Simulation summary

YbMgNiH4 (P2_13) by r²SCAN => low-frequency dielectric constant 41.9
C7H7IO (Pca2_1) by r2SCAN+rVV10 => zz component of the O electric-field-gradient tensor in its principal axis system 17.2 ×10²¹ V/m², quadrupole asymmetry parameter for oxygen 0.73, size of the O NMR quadrupolar coupling CQ 10.6 MHz, position of the highest-frequency peak in the oxygen NQR spectrum 2.94 MHz, zz component of the I electric-field-gradient tensor in its principal axis system 109 ×10²¹ V/m², quadrupole asymmetry parameter for iodine 0.06
Li2Pb3Br8 (C2/m) by r2SCAN+rVV10 => formation enthalpy -1.21 eV/atom
TiMo2CoP4 (P-3m1) by r²SCAN => imaginary part of the dielectric constant due to interband transitions at 0.5 eV 23, imaginary part of the dielectric constant due to interband transitions at 0.75 eV 29, imaginary part of the dielectric constant due to interband transitions at 1 eV 25, imaginary part of the dielectric constant due to interband transitions at 1.25 eV 25, imaginary part of the dielectric constant due to interband transitions at 1.5 eV 22, imaginary part of the dielectric constant due to interband transitions at 2 eV 18
Li2AgTaSe2S2 (Fmm2) by HSE => calculated energy gap 2.27 eV
YSc3C2Te2 (P3m1) by r²SCAN => dNN(Sc–C) 2.42 Å, dNN(Y–C) 2.49 Å, dNN(Sc–Te) 2.94 Å
Co2Pd (Pnma) by r²SCAN => unscreened plasma frequency 5.60 eV, rms band velocity at the Fermi level 5.08 ×10⁵ m/s, ρ·λ 11.5 ×10⁻¹⁶ Ω m², minimum plasma frequency 5.42 eV, maximum plasma frequency 5.71 eV, resistivity–mean free path product along the best axis 10.4 ×10⁻¹⁶ Ω m²
Zr2AgZn2 (P4/mbm) by r²SCAN (remark: metallic, and in good metals electrons carry most of the heat) => Pugh's ratio B/G 2.21, compressional wave velocity 4.93 km/s, S-wave velocity VS 2.62 km/s, mean sound speed 2.93 km/s, Debye temperature θD 331 K, κL,min 0.81 W/mK